When Ba3B2Se6 (space group R-3c) is calculated with r2SCAN+rVV10, the net magnetic moment is 0.00 μB per formula unit.